SnC6P2H18Cl4 (P21/c) by DFT-r2SCAN -> volume of the unit cell 773.8 Å³, number of atoms in the cell 62
Ba₂Zn₂AsSbF₂ (P4mm) by DFT-HSE06 -> volume of the unit cell (8 atoms) 184.3 Å³, volume per atom 23.04 Å³
Hf3TiCN3 (I4mm) by MACE-MPA-0 (machine-learned potential) -> volume of the unit cell 181.5 Å³, number of formula units Z 2, volume per atom 11.34 Å³
WZ AlAs by DFT-PBE -> volume of the unit cell (Z = 2) 93.97 Å³
ZnTlAlO4 (R3m) by PW91 -> volume of the unit cell (hexagonal axes, Z = 3) 258.8 Å³
Ag2Te (Cmce) by DFT-PBEsol -> volume of the unit cell (12 atoms) 272.2 Å³
Ba₃CaTe₄ (Cmmm) by DFT-PBEsol -> volume of the unit cell 627.3 Å³, number of formula units Z 2
Sr₄SiI₄ (P2₁/m) by r2SCAN+rVV10 -> volume of the unit cell 869.9 Å³, number of formula units Z 2
Cs₂PdPb₆ (P6̄2m) by r2SCAN+rVV10 -> volume of the unit cell (Z = 1) 343.6 Å³
Ti₃Ir₂NiSi₃ (P6̄2m) by DFT-r2SCAN -> volume of the unit cell (Z = 1) 124.5 Å³
SrZnSi (P63/mmc) by DFT-r2SCAN -> volume of the unit cell 143.0 Å³, number of formula units Z 2
Ni2CrS4 (I-42m) by r2SCAN+rVV10 -> volume of the unit cell (14 atoms) 254.4 Å³